According to DFT-r2SCAN, BaCd(SO4)2 (P321, No. 150) has a unit cell volume of 175.6 Å³ and a number of atoms in the cell of 12.

At the DFT-r2SCAN level, lanthanum tantalate (LaTaO4) (Cmc2_1, No. 36) shows a unit cell volume (Z = 4) of 328.6 Å³ and a volume per atom of 13.69 Å³.

According to DFT-r2SCAN, Be2HfF8 (I4_1/acd, No. 142) has a unit cell volume of 1073 Å³, a number of formula units Z of 8 and a volume per atom of 12.19 Å³.

According to DFT-r2SCAN, Ta5NbPt2 (P-4m2, No. 115) has a unit cell volume of 137.8 Å³, a number of formula units Z of 1 and a volume per atom of 17.23 Å³.

At the DFT-r2SCAN level, Sc3BePb (Pm-3m, No. 221) shows a unit cell volume of 112.0 Å³ and a number of atoms in the cell of 5.

At the r2SCAN+rVV10 level, CsPdSi (C2/m, No. 12) shows a unit cell volume (Z = 4) of 343.9 Å³ and a volume per atom of 28.66 Å³.

At the DFT-PBEsol level, CdHgSSe (R3m, No. 160) shows a unit cell volume (hexagonal axes) of 321.2 Å³, a number of formula units Z of 3 and a volume per atom of 26.77 Å³.

According to r2SCAN+SOC, Y2ScIn3Se6 (C2/m, No. 12) has a unit cell volume (Z = 2) of 661.1 Å³.

According to DFT-r2SCAN, MgRh2Ga (P4/mmm, No. 123) has a unit cell volume of 55.52 Å³ and a number of formula units Z of 1.

According to DFT-r2SCAN, BaAcMnN4 (P21/m) has a unit cell volume (14 atoms) of 247.4 Å³.

At the DFT-PBEsol level, B4 magnesium selenide shows a unit cell volume (Z = 2) of 104.6 Å³.

According to SevenNet-l3i5 (machine-learned potential), K2TaNbO6 (Pmm2, No. 25) has a unit cell volume of 133.8 Å³, a number of formula units Z of 1 and a volume per atom of 13.38 Å³.

At the DFT-PBEsol level, In7AlP3Sb5 (P3m1, No. 156) shows a unit cell volume of 484.5 Å³ and a number of atoms in the cell of 16.

At the DFT-r2SCAN level, SrAuSi3 (I4mm) shows a unit cell volume of 194.1 Å³ and a number of atoms in the cell of 10.

According to DFT-r2SCAN, InGaO3 (C2/m, No. 12) has a unit cell volume of 230.5 Å³ and a number of atoms in the cell of 20.

According to DFT (LDA), Ge3SO6 (P2_1/m, No. 11) has a unit cell volume of 251.0 Å³, a number of atoms in the cell of 20 and a volume per atom of 12.55 Å³.

According to DFT-r2SCAN, CrMnRuSn (F-43m) has a unit cell volume (16 atoms) of 246.7 Å³.

At the DFT-r2SCAN level, Co2RuIr (I-4m2, No. 119) shows a unit cell volume (8 atoms) of 99.84 Å³.

At the DFT-PBEsol level, cerium nitride (CeN) (Fm-3m, No. 225) shows a unit cell volume (8 atoms) of 124.2 Å³.

According to DFT-r2SCAN, Mg2Zn2STe3 (R3m, No. 160) has a unit cell volume (hexagonal axes, 24 atoms) of 685.6 Å³ and a volume per atom of 28.57 Å³.

At the DFT-r2SCAN level, K4Pa3SnO12 (Im-3m, No. 229) shows a unit cell volume of 631.6 Å³ and a number of formula units Z of 2.

According to PET-MAD-S 1.6 (machine-learned potential), La2RhSn4 (Amm2, No. 38) has a unit cell volume of 377.6 Å³, a number of formula units Z of 2 and a volume per atom of 26.97 Å³.

At the MACE-MPA-0 (machine-learned potential) level, Ru3Co4Ga (P4/mmm, No. 123) shows a unit cell volume (Z = 1) of 99.60 Å³ and a volume per atom of 12.45 Å³.

According to DFT-r2SCAN, YPt4Au4 (I4/mmm, No. 139) has a unit cell volume (Z = 2) of 309.6 Å³ and a volume per atom of 17.20 Å³.